Calculated properties

According to DFT-r2SCAN, Zr 3d in NZP-type BaZr4(PO4)6 (reference: zirconium, in space group 194) has a binding energy with respect to the top of the valence band of 180.32 eV, a core-level shift (CLS) of 1.52 eV, an initial-state contribution to the binding energy shift of -1.16 eV and a screening contribution to ΔEB of 2.68 eV.
According to DFT-HSE06, the O 1s core level of Li2TaNbO6 (space group R3) has a binding energy with respect to the top of the valence band of 526.20 eV.
At the DFT-r2SCAN level, Bi 4f in orthorhombic Bi2SiO5 (space group Cmc21) (reference: bismuth, in space group 166) shows a binding energy with respect to the top of the valence band of 157.18 eV, a core-level shift (CLS) of 0.18 eV, an initial-state contribution to the binding energy shift of -1.23 eV and a screening contribution to ΔEB of 1.41 eV.
According to DFT-r2SCAN, O 1s in InGaO3 II (reference: IrO2, in space group 136) has a binding energy with respect to the top of the valence band of 528.21 eV, a core-level shift (CLS) of -1.79 eV, an initial-state contribution to the binding energy shift of -3.36 eV and a screening contribution to ΔEB of 1.56 eV.
At the DFT-r2SCAN level, Cs 3d in CsFe2S3 (space group Cmcm) (reference: caesium, in space group 229) shows a binding energy with respect to the top of the valence band of 723.99 eV, a core-level shift (CLS) of -2.61 eV, an initial-state contribution to the binding energy shift of -3.52 eV and a screening contribution to ΔEB of 0.91 eV.
At the DFT-HSE06 level, S 2p3/2 in Ag3AsS4 (space group Pmn21) shows a binding energy with respect to the top of the valence band of 160.90 eV.
According to DFT-HSE06, N 1s in Al7BN8 (space group Cm) has a binding energy with respect to the top of the valence band of 394.00 eV.
At the DFT-r2SCAN level, Ba 3d in BaTeS3 (space group Pnma) (reference: barium, in space group 229) shows a binding energy with respect to the top of the valence band of 779.68 eV, a core-level shift (CLS) of -0.82 eV, an initial-state contribution to the binding energy shift of -2.31 eV and a screening contribution to ΔEB of 1.50 eV.
According to DFT-r2SCAN, O 1s in SrAl2Si2O8 (space group C2/c) (reference: IrO2, in space group 136) has a binding energy with respect to the top of the valence band of 529.02 eV, a core-level shift (CLS) of -0.98 eV, an initial-state contribution to the binding energy shift of -4.07 eV and a screening contribution to ΔEB of 3.09 eV.
At the DFT-HSE06 level, S 2p3/2 in ZrOS (space group P213) shows a binding energy with respect to the top of the valence band of 159.36 eV.
According to DFT-HSE06, Se 3d5/2 in chalcopyrite AgAlSe2 has a binding energy with respect to the top of the valence band of 52.72 eV.
According to DFT-HSE06, the Se 3d5/2 core level of AgHg2AlSe4 (space group I-42m) has a binding energy with respect to the top of the valence band of 52.58 eV.
According to DFT-r2SCAN, the Si 2p core level of alpha-Si3N4 (space group P31c) (reference: silicon, in space group 227) has a binding energy with respect to the top of the valence band of 100.22 eV, a core-level shift (CLS) of 1.43 eV, an initial-state contribution to the binding energy shift of -0.16 eV and a screening contribution to ΔEB of 1.59 eV.
At the DFT-HSE06 level, the Ru 3d5/2 core level of Ca2RuO4 (space group Pbca) shows a binding energy with respect to the top of the valence band of 279.64 eV.